Crystal & Symmetry & Functional & Result & experiment \\
\hline
Ta$_2$CuAu & Pmm2, no. 25 & r2SCAN & E_above_hull 78 meV atom⁻¹; cohesive energy (E$_{coh}$) 5.84 eV per atom; total density of states (TDOS) at E$_F$ 0.45 per eV per atom; band-structure Sommerfeld coefficient γ$_{band}$ 4.28 mJ/(mol K²); mass per unit volume 15.87 g/cm³; heat of formation with spin-orbit effects included -0.052 eV per atom & - \\
Ta$_4$Mo$_3$ & I4/mmm, no. 139 & r2SCAN & E_above_hull 3 meV atom⁻¹; cohesive energy (E$_{coh}$) 7.14 eV per atom; total density of states (TDOS) at E$_F$ 0.88 per eV per atom; band-structure Sommerfeld coefficient γ$_{band}$ 14.49 mJ/(mol K²); mass per unit volume 14.27 g/cm³; heat of formation with spin-orbit effects included -0.188 eV per atom & - \\
CaFe2P2 & I4/mmm & r2SCAN & E_above_hull 0.0 meV atom⁻¹; cohesive energy (E$_{coh}$) 4.39 eV per atom; total density of states (TDOS) at E$_F$ 0.11 per eV per atom; band-structure Sommerfeld coefficient γ$_{band}$ 1.35 mJ/(mol K²); mass per unit volume 4.42 g/cm³ & - \\
Rb$_3$Ce$_3$MgS$_8$ & R$\bar{3}$m, no. 166 & r2SCAN+rVV10 & E_above_hull 57 meV atom⁻¹; cohesive energy (E$_{coh}$) 4.69 eV per atom; total density of states (TDOS) at E$_F$ 0.91 per eV per atom; band-structure Sommerfeld coefficient γ$_{band}$ 32.2 mJ/(mol K²); mass per unit volume 3.64 g/cm³ & - \\
BiRh$_2$O$_5$ & Cmcm, no. 63 & r2SCAN & E_above_hull 70 meV atom⁻¹; cohesive energy (E$_{coh}$) 4.42 eV per atom; total density of states (TDOS) at E$_F$ 0.32 per eV per atom; band-structure Sommerfeld coefficient γ$_{band}$ 6.00 mJ/(mol K²); mass per unit volume 8.48 g/cm³; heat of formation with spin-orbit effects included -0.947 eV per atom & - \\
T′-La$_2$PdO$_4$ & - & r2SCAN & E_above_hull 43 meV atom⁻¹; cohesive energy (E$_{coh}$) 6.15 eV per atom; total density of states (TDOS) at E$_F$ 0.39 per eV per atom; band-structure Sommerfeld coefficient γ$_{band}$ 6.37 mJ/(mol K²); mass per unit volume 7.16 g/cm³ & density 7.177 g/cm³ (powder, X-ray) \\
SrPd$_5$Sn$_2$ & Immm, no. 71 & r2SCAN & E_above_hull 84 meV atom⁻¹; cohesive energy (E$_{coh}$) 4.16 eV per atom; total density of states (TDOS) at E$_F$ 0.48 per eV per atom; band-structure Sommerfeld coefficient γ$_{band}$ 9.04 mJ/(mol K²); mass per unit volume 8.89 g/cm³; heat of formation with spin-orbit effects included -0.551 eV per atom & - \\
Li$_2$Ba$_3$UO$_6$ & C2/m, no. 12 & r2SCAN+U & E_above_hull 56 meV atom⁻¹; total density of states (TDOS) at E$_F$ 0.07 per eV per atom; band-structure Sommerfeld coefficient γ$_{band}$ 1.9 mJ/(mol K²); mass per unit volume 5.64 g/cm³; N(E$_F$) with SOC 0.07 per eV per atom & - \\
Ba$_3$Al$_2$Ge$_3$ & Cmcm, no. 63 & r2SCAN & E_above_hull 22 meV atom⁻¹; cohesive energy (E$_{coh}$) 3.70 eV per atom; total density of states (TDOS) at E$_F$ 0.18 per eV per atom; band-structure Sommerfeld coefficient γ$_{band}$ 3.36 mJ/(mol K²); mass per unit volume 4.89 g/cm³ & - \\
NbVMoRu & P4mm & r2SCAN & E_above_hull 51 meV atom⁻¹; cohesive energy (E$_{coh}$) 6.00 eV per atom; total density of states (TDOS) at E$_F$ 0.40 per eV per atom; band-structure Sommerfeld coefficient γ$_{band}$ 3.76 mJ/(mol K²); mass per unit volume 9.40 g/cm³ & - \\
Fe$_4$Ni$_5$Pd$_2$ & C2/m, no. 12 & r2SCAN & E_above_hull 102 meV atom⁻¹; cohesive energy (E$_{coh}$) 4.58 eV per atom; total density of states (TDOS) at E$_F$ 0.74 per eV per atom; band-structure Sommerfeld coefficient γ$_{band}$ 19.1 mJ/(mol K²); mass per unit volume 9.16 g/cm³ & - \\
MnRu$_2$ & Cmcm, no. 63 & r2SCAN & E_above_hull 35 meV atom⁻¹; cohesive energy (E$_{coh}$) 5.32 eV per atom; total density of states (TDOS) at E$_F$ 0.82 per eV per atom; band-structure Sommerfeld coefficient γ$_{band}$ 5.82 mJ/(mol K²); mass per unit volume 10.58 g/cm³ & - \\
La2Co2Ga & Immm & r2SCAN & E_above_hull 148 meV atom⁻¹; cohesive energy (E$_{coh}$) 4.19 eV per atom; total density of states (TDOS) at E$_F$ 0.73 per eV per atom; band-structure Sommerfeld coefficient γ$_{band}$ 8.55 mJ/(mol K²); mass per unit volume 7.39 g/cm³ & - \\
SrMgBi$_2$ & I4/mmm, no. 139 & r2SCAN+rVV10 & E_above_hull 12 meV atom⁻¹; cohesive energy (E$_{coh}$) 2.94 eV per atom; total density of states (TDOS) at E$_F$ 0.20 per eV per atom; band-structure Sommerfeld coefficient γ$_{band}$ 1.92 mJ/(mol K²); mass per unit volume 6.98 g/cm³; heat of formation with spin-orbit effects included -0.717 eV per atom & - \\
Ba$_2$Pd$_6$GeBi & C2/m, no. 12 & r2SCAN & E_above_hull 33 meV atom⁻¹; cohesive energy (E$_{coh}$) 4.08 eV per atom; total density of states (TDOS) at E$_F$ 0.42 per eV per atom; band-structure Sommerfeld coefficient γ$_{band}$ 9.8 mJ/(mol K²); mass per unit volume 8.42 g/cm³; heat of formation with spin-orbit effects included -0.584 eV per atom & - \\
CaLa2Pd4Ga2 & C2/m & r2SCAN & E_above_hull 51 meV atom⁻¹; cohesive energy (E$_{coh}$) 4.37 eV per atom; total density of states (TDOS) at E$_F$ 0.61 per eV per atom; band-structure Sommerfeld coefficient γ$_{band}$ 12.87 mJ/(mol K²); mass per unit volume 7.41 g/cm³ & - \\